## Fe4 Nb1 P2 in No. 136
r²SCAN results
reflectance (450 nm): 52 %
reflectance (550 nm): 55 %
reflectance (633 nm): 54 %
reflectance (650 nm): 54 %

## Ta3Rh2Pt3 in Immm
r²SCAN results
reflectance (450 nm): 55 %
reflectance (550 nm): 58 %
reflectance (633 nm): 58 %
reflectance (650 nm): 57 %